Simulation summary

Calculations on Sn4SbSeS2 [P2/m, No. 10] with r2SCAN+rVV10 yield a cell volume of 205.1 Å³, a number of formula units Z of 1 and a volume per atom of 25.64 Å³.
Calculations on Gd2O2Te (gadolinium oxytelluride) [I4/mmm, No. 139] with PBEsol yield a cell volume (10 atoms) of 191.7 Å³.
With MACE-MPA-0+D3(BJ) (machine-learned potential), we obtain for Ga3AsSbP [Cm] a cell volume (Z = 4) of 570.4 Å³.
With r²SCAN, we obtain for Ga2Mg6Ca [P4/mmm, No. 123] a cell volume of 204.2 Å³ and a number of atoms in the cell of 9.